DFT results

compound	space group	functional	result
BiPt₄La₂Sb₃	P-4m2	DFT (r2SCAN)	unit cell volume (Z = 1) 235.3 Å³; volume per atom 23.53 Å³
VInO₄	I4₁/a	optB86b-vdW	unit cell volume (24 atoms) 266.7 Å³
CsRb3P2Cl10	Pmm2	DFT (r2SCAN)	unit cell volume 502.2 Å³; number of formula units Z 1
BaTiP2	C2/m	DFT (r2SCAN)	unit cell volume 401.1 Å³; number of formula units Z 4; volume per atom 25.07 Å³
CaBaNI	R-3m	r2SCAN+rVV10	unit cell volume (hexagonal axes, Z = 6) 635.8 Å³
Nb₂WTaSi₄Sb₄	I4mm	vdW-DF2	unit cell volume 488.0 Å³; number of formula units Z 2; volume per atom 20.33 Å³
Ga₂PdRh₃	P2/m	DFT (r2SCAN)	unit cell volume 83.24 Å³; number of formula units Z 1
LiCsS	P6₃/mmc	r2SCANh	unit cell volume (Z = 2) 166.1 Å³; volume per atom 27.68 Å³